DFT results

Q: What does r2SCAN+U give for EuNiF$_{5}$ (C2/c)?
A: The second-order elastic constant C$_{44}$ is 35.2 GPa, the second-order elastic constant C$_{55}$ is 62.7 GPa, the second-order elastic constant C$_{66}$ is 18.8 GPa, the second-order elastic constant C$_{15}$ is 58.7 GPa, the second-order elastic constant C$_{25}$ is -28.2 GPa and the second-order elastic constant C$_{35}$ is -23.9 GPa.

Q: What does r2SCAN meta-GGA give for HfZr$_{3}$O$_{8}$ (P$\bar{1}$)?
A: The second-order elastic constant C$_{45}$ is 10.1 GPa, the second-order elastic constant C$_{46}$ is -0.6 GPa and the second-order elastic constant C$_{56}$ is 0.7 GPa.

Task: estimate the r2SCAN+U result for ZnMn$_{2}$F$_{6}$ (Pnnm).
Answer: second-order elastic constant C$_{44}$ 27.4 GPa, second-order elastic constant C$_{55}$ 18.4 GPa and second-order elastic constant C$_{66}$ 25.7 GPa

Q: What does r2SCAN+rVV10 give for C$_{6}$H$_{7}$CdI$_{2}$NO (P$\bar{1}$)?
A: The second-order elastic constant C$_{45}$ is -0.3 GPa, the second-order elastic constant C$_{46}$ is -0.2 GPa and the second-order elastic constant C$_{56}$ is 0.3 GPa.

Task: estimate the r2SCAN meta-GGA result for Mg$_{3}$Se$_{2}$S (Immm).
Answer: second-order elastic constant C$_{44}$ 51.6 GPa, second-order elastic constant C$_{55}$ 45.9 GPa and second-order elastic constant C$_{66}$ 51.9 GPa

Q: What does r2SCAN meta-GGA give for Pt2In2Ga (Immm)?
A: The second-order elastic constant C$_{11}$ is 237 GPa, the second-order elastic constant C$_{12}$ is 100 GPa, the second-order elastic constant C$_{13}$ is 84.8 GPa, the second-order elastic constant C$_{22}$ is 304 GPa, the second-order elastic constant C$_{23}$ is 59.9 GPa and the second-order elastic constant C$_{33}$ is 177 GPa.

Task: estimate the r2SCAN meta-GGA result for Ca$_{6}$LaZn$_{2}$ (C2/m).
Answer: second-order elastic constant C$_{11}$ 44.9 GPa, second-order elastic constant C$_{12}$ 13.6 GPa, second-order elastic constant C$_{13}$ 11.1 GPa, second-order elastic constant C$_{22}$ 44.3 GPa, second-order elastic constant C$_{23}$ 12.9 GPa and second-order elastic constant C$_{33}$ 43.3 GPa

Q: What does r2SCAN meta-GGA give for YRuSi (Pnma)?
A: The second-order elastic constant C$_{44}$ is 71.3 GPa, the second-order elastic constant C$_{55}$ is 43.0 GPa and the second-order elastic constant C$_{66}$ is 84.9 GPa.